AM05+SOC predicts that a substitutional nickel impurity at the magnesium site in Mg2Si in Fm-3m (substituted fraction x = 1/16) (remark: doubtful) has a total spin moment per cell of 0.270 μB, a largest local magnetic moment (spin contribution) of 0.086 μB and a maximum absolute site-resolved orbital moment m_orb of 0.005 μB.